First-principles data

BaSnNbN3 in P2_1/c was studied in r2SCAN+rVV10, where its total magnetic moment equals 0.00 μB per formula unit.